First-principles data

Crystal	Symmetry	Case	Theory	Remark	Result	observed
CsNaPo	P4/nmm, No. 129	-	r2SCAN+rVV10	-	energy above hull 0.0 meV/atom; cohesive energy 2.55 eV/atom; density 4.80 g/cm³; formation energy with spin-orbit coupling -1.033 eV/atom	-
Sc-Ni-Zn compound Sc₂Ni₂Zn	Immm, No. 71	-	r2SCAN	-	volume 15.6 Å³/atom	-
LiMgAlF6	P321	-	r2SCAN	signs depend on the cell's orientation	second-harmonic coefficient (d11) 0.01 pm/V	-
hafnium tantalum vanadium nitride (HfTa₂V₃N₆)	P6̄m2, No. 187	-	PBEsol	doubtful	resistivity from phonons at 300 K (along c) 57.23 μΩ cm	-
Sr₃PbBr₆Cl₂	C2/m, No. 12	-	r2SCAN+rVV10	-	hole mass (at 4° from a) 1.0 m_e; hole mass (along b) 3.7 m_e; hole mass (at 4° from the normal to the ab plane) 7.9 m_e	-
strontium sulfoaluminate	I4̄3m, No. 217	-	r2SCAN	-	powder d 0.18 pm/V; largest d with pump and harmonic polarised alike 0.25 pm/V; refractive index 1.565; Miller ratio 0.061 pm/V	-
epsilon-FeO(OH)	Pmn21	at 600 K	r2SCAN+U	-	cubic forces at classical thermal displacements percent of harmonic 25; four phonon percent of heat carrying phonons scattering 8; tunnelling percent of conductivity 8	-
Ag-Cu-Al compound AgCu₂Al	P4mm, No. 99	neutral copper vacancy (8-fold site), 32-atom supercell, elemental reference states	PBEsol+D3(BJ)	doubtful: it includes the strain energy of another functional's geometry	formation energy 1.23 eV	-
Al₄GeO₈	C2/m, No. 12	oxygen interstitial	HSE06	-	transition level above valence band (+1/0) 1.32 eV; transition level below conduction band (+1/0) 4.62 eV; transition level above valence band (0/-1) 2.63 eV; transition level below conduction band (0/-1) 3.32 eV; transition level above valence band (-1/-2) 2.95 eV; transition level below conduction band (-1/-2) 2.99 eV	-
titania	Imma, No. 74	-	r2SCAN	-	density 4.25 g/cm³; cohesive energy 6.77 eV/atom	TiO2 (rutile, P42/mnm): density = 4.26 g/cm³ (white pigment), cohesive energy = 458 kcal/mol
yttrium tantalum germanide (Y₂Ta₃Ge₄)	Pnma, No. 62	-	r2SCAN	-	volume 18.6 Å³/atom	-
platinum contact on GaN, Pt(001)/GaN(0001), with carbon on the nitrogen site at the interface	-	areal density 1.42 × 10¹⁴ cm⁻²	r2SCAN	an idealized interface; this method failed its lab check on Si and Ge	shift of the electron barrier (doped less clean) -0.04 eV	-
TaNb2Zn	P4/mmm	-	r2SCAN	-	states at the Fermi level per eV per atom of its element (Ta 5d) 0.64; states at the Fermi level per eV per atom of its element (Nb 4d) 1.01; states at the Fermi level per eV per atom of its element (Zn 3d) 0.020	-
Li-Ti-Pd-Ga compound LiTiPdGa	F4̄3m, No. 216	-	r2SCAN	-	energy above hull 0.0 meV/atom; cohesive energy 3.90 eV/atom; density 6.78 g/cm³	-
tin titanium chloride (SnTiCl₆)	Fm3̄m, No. 225	-	HSE06+BSE	-	binding energy of the lowest direct exciton 0.615 eV	-
Rh-Ir-Zn compound Rh₅Ir₄Zn	P4/mmm, No. 123	-	r2SCAN	-	nearest neighbours (Rh–Ir) 2.67 Å; nearest neighbours (Rh–Zn) 2.67 Å; nearest neighbours (Rh–Rh) 2.71 Å	-